Computed values

We ran GFN1-xTB (tight binding) on CSi$_7$ [R3, #146] and found that its volume of the conventional unit cell (hexagonal axes, 24 atoms) is 416.1 Å³.

We ran r²SCAN+rVV10 on NaYTe$_2$ [R$\bar{3}$m, #166] and found that its volume of the unit cell (hexagonal axes, 12 atoms) is 373.8 Å³.